First-principles data

Within r²SCAN+rVV10, harmonic, sulvanite-type Cu₃VTe₄ (P4̄3m) is found to have a lowest r2SCAN phonon frequency at zone-boundary points q = G/2 (negative if imaginary) of 37 cm-1, a maximum Γ-point phonon frequency ω_max (r²SCAN, no non-analytic term correction) of 294 cm-1, a minimum optical phonon frequency at q = 0 (r2SCAN, imaginary given as negative) of 64 cm-1, a mode-averaged phonon frequency ω_avg from the r2SCAN meta-GGA of 149 cm-1, a zero-point energy (ZPE) calculated with r2SCAN of 27.8 meV per atom and a ratio of the frequencies just above and just below the lowest phonon gap in r2SCAN (1 for a gapless spectrum) of 1.51.